PBE gives Ni₅Ga₃ (space group Cmmm) a unit cell volume (16 atoms) of 192.0 Å³. PBEsol gives Zr4PtCu (space group I422) a unit cell volume (Z = 2) of 228.3 Å³.